Computed values

Formula & Space group & Functional & Result \\
\hline
Sb$_2$STe$_2$ & R3m, no. 160 & SevenNet-l3i5+D3(BJ) (machine-learned potential) & cell volume V (hexagonal axes) 420.8 Å³; number of atoms in the cell 15 \\
CuNdP$_2$ & I-4m2, no. 119 & r²SCAN & unit cell volume (Z = 2) 147.7 Å³ \\